formula, symmetry, functional, result
Sr3Pt3Si, C2/m, r²SCAN, volume of the conventional unit cell 702.2 Å³; number of formula units Z 4
indium disilicate (In2Si2O7), #12, r2SCAN-L, volume of the unit cell (22 atoms) 265.8 Å³; volume per atom 12.08 Å³
Mn4YC4, #137, GGA-PBE, unit cell volume 167.2 Å³; number of atoms in the cell 18
In4O4I3Br, #8, r2SCAN+D3(BJ)-ATM, unit-cell volume 559.6 Å³; number of formula units Z 2